Calculated properties

Within HSE06+D3, Cu2MgGeSe4 (I-42m) is found to have a magnetic moment of 0.00 μB per formula unit.
Sc6Ti21C26 (R-3m, no. 166) was studied in r2SCAN meta-GGA (remark: the magnetic order is undecided), where its magnetic moment equals 0.96 μB per formula unit.